First-principles data

## Mg2Au2Ga (P-3m1)
DFT (r2SCAN) results
total spin moment per formula unit: 0.00 μB

## CuNiCoS4 (Imma)
DFT (r2SCAN) results
magnetic moment: 0.00 μB/formula unit

## Mg2CdCuZn4O8 (Pm)
DFT-LDA results
remark: another spin order may be lower
magnetic moment: 0.92 μB per formula unit

## BaCrCl4 (I41md)
DFT (PBE) results
total magnetic moment per formula unit: 4.00 μB

## MgCoF4 (Cmmm)
mBJ results
remark: another spin order may be lower
total magnetic moment per formula unit: 3.0 μB

## Li2BaEr4Te6 (R3m)
DFT (r2SCAN) results
remark: 4f moments left out
magnetic moment: 0.00 μB per formula unit

## mullite-type Bi2Al4O9
hybrid DFT (HSE06) results
magnetic moment per formula unit: 0.00 μB

## Ca23PtHf4O32 (Cmmm)
DFT (r2SCAN) results
net magnetic moment: 0.00 μB per formula unit